First-principles data

MgO6Rh2 in P-31m
functional: PBEsol+DMFT
Sommerfeld parameter γ: 23.094 mJ/(mol K²)

LaSr2Zn2 in P4/mbm
functional: r2SCAN
energy above the convex hull: 100 meV/atom
E_coh: 2.23 eV atom⁻¹
DOS at the Fermi level: 0.74 per eV per atom
bare Sommerfeld coefficient: 8.70 mJ/(mol K²)
crystallographic density Dx: 4.54 g/cm^3